With r2SCAN meta-GGA, we obtain for lithium hexathiohypodiphosphate (space group P-3m1) a mean onsite force constant of the lithium atoms of 26 N/m, a mean onsite force constant of the phosphorus atoms of 379 N/m and a mean onsite force constant of the sulfur atoms of 145 N/m. With HSE06@PBE, we obtain for LiAg5I6 (space group P31m) a calculated energy gap of 2.82 eV.